Simulation summary

Calculations on NiSeTe (P2_13, no. 198) with BEEF-vdW yield a volume per atom of 20 Å^3/atom. Calculations on AgCu2GeSe4 (I-42m, no. 121) with r²SCAN yield a rigidity modulus of 18.4 GPa, a modulus of elasticity in tension of 50.4 GPa, a ν of 0.37, a ρ_calc of 5.76 g/cm³, a bulk modulus of elasticity of 65.5 GPa and an elastic anisotropy index Aᵁ of 1.1. Calculations on Ta4NbW (P4/mmm, no. 123) with r²SCAN yield a rigidity modulus of 62.9 GPa, a modulus of elasticity in tension of 172 GPa, a ν of 0.37, a ρ_calc of 15.7 g/cm³, a bulk modulus of elasticity of 212 GPa and an elastic anisotropy index Aᵁ of 0.14. With HSE06+BSE, we obtain for Lu2Si2O7 (C2/m) (+1.12% shear strain between [001] and [010]) (remark: doubtful) an electron–hole binding energy of the lowest direct excitonic state of 1.012 eV, an energy of the lowest optically active exciton of 5.494 eV and a 589 nm refractive index with excitonic contributions included of 1.844. When Lu2Si2O7 (C2/m) is measured, the refractive index is 1.74 (Ce-doped). Calculations on CaZrN2 (R-3m, no. 166) with G0W0 with spin-orbit coupling yield a computed bandgap of 1.5 eV. Calculations on TaTiNbMo3 (P2_1/m, no. 11) with PET-MAD-S 1.6 (machine-learned potential) yield a volume per atom of 17 Å^3/atom. With r²SCAN, we obtain for ZnTi(SO4)3 (R3c, no. 161) a NLO coefficient d_powder of 4.21 pm/V, a maximum SHG coefficient d for parallel pump and harmonic polarizations of 6.09 pm/V and a Miller's rule coefficient Δ of 0.417 pm/V. Calculations on LaAsP4 (P2_1/m, no. 11) with r²SCAN yield an energy above the convex hull of 4 meV/atom, an energy of cohesion of 4.06 eV per atom and a ρ_calc of 4.05 g/cm³. Calculations on holes in the valence band of RbSn2Cl5 (I4/mcm, no. 140) with r2SCAN+SOC yield a thermoelectric power at 600 K and a carrier density of 1e+18 cm⁻³ of 727 μV K⁻¹, a thermoelectric power at 600 K and a carrier density of 1e+19 cm⁻³ of 529 μV K⁻¹, a thermoelectric power at 600 K and a carrier density of 1e+20 cm⁻³ of 331 μV K⁻¹ and a thermoelectric power at 600 K and a carrier density of 1e+21 cm⁻³ of 136 μV K⁻¹. With HSE06, we obtain for the (11-1) K3BAs2 surface (C2/c, no. 15) (K termination above As, from the bulk band edges) a conduction band minimum below the vacuum level of 1.2 eV. With r²SCAN, we obtain for ZnPtTeO6 (P4_2nm, no. 102) an elastic constant C11 of 245 GPa, an elastic constant C12 of 202 GPa, an elastic constant C13 of 143 GPa, an elastic constant C33 of 447 GPa, an elastic constant C44 of 92.8 GPa and an elastic constant C66 of 185 GPa. With r²SCAN, we obtain for Ni2Ge2STe3 (R3m, no. 160) an E_form of -0.1 eV per atom. Calculations on Sr2BiFeO6 (I4/m, no. 87) with HSE06 yield a computed bandgap of 1.8 eV. Calculations on YFe2Co (R-3m) with r²SCAN yield a volume per atom of 15 Å^3/atom. Calculations on Cu4In3Bi (C2/m, no. 12) with HSE06 (remark: doubtful: it includes the strain energy of another functional's geometry) yield an energy relative to the Pmm2 ordering of 3.872 meV/atom. Calculations on amorphous B36N27H21Si16 at 2.786 g/cm³ with r2SCAN+rVV10 (remark: a learned potential made the glass; the glass is under strong stress) yield a clamped-ion relative permittivity of 7.75 and an ε(0) of 13.2. With r2SCAN+rVV10, we obtain for Cs2LiAlBr6 (Fm-3m, no. 225) a V_zz at the Cs nucleus of 0.00 ×10²¹ V/m², a V_zz at the Li nucleus of 0.00 ×10²¹ V/m², a V_zz at the Al nucleus of 0.00 ×10²¹ V/m², a V_zz at the Br nucleus of 27.4 ×10²¹ V/m², an asymmetry parameter η of the Br EFG tensor of 0.00 and a Br quadrupolar coupling constant C_Q (absolute value) of 204 MHz. Calculations on SbSeS5 (P1, no. 1) with r2SCAN and r2SCAN+rVV10 yield a static dielectric constant of 8. Calculations on Li8ZrSnO8 (Amm2, no. 38) with HSE06 yield a m_e* of 0.67 m_0. Calculations on Ag9GaSe6 (P2_13, no. 198) with r²SCAN yield an energy above the convex hull of 0.0 meV/atom, an energy of cohesion of 2.98 eV per atom and a ρ_calc of 7.19 g/cm³. Calculations on Re3Se4Cl (P-1, no. 2) with r2SCAN+rVV10 yield a rigidity modulus of 22.6 GPa, a modulus of elasticity in tension of 56.1 GPa, a ν of 0.24, a ρ_calc of 8.49 g/cm³, a bulk modulus of elasticity of 30.4 GPa and an elastic anisotropy index Aᵁ of 3.2. With r2SCAN+U, we obtain for Li2MnF6 (P-3m1, no. 164) a c_V(298 K) of 0.969 J/(g K). Calculations on CuV3(PO4)4 (Pm, no. 6) with r2SCAN+U shifted to the HSE06 gap yield a computed optical absorption onset relative to E_g of 0.20 eV, a direct optical absorption onset E_onset at 10 μm⁻¹ of 1.92 eV, a 589 nm absorption coefficient due to k-conserving transitions of 16 per μm and an ideal solar conversion efficiency of a 0.5 micron thick PV cell without phonon-assisted absorption of 23.0 %. Calculations on SrCaMgAs2 (Cmc2_1, no. 36) with r²SCAN yield a n (E ∥ a) of 2.786, a n_b of 2.771 and a refractive index for light polarized along the c axis of 2.782.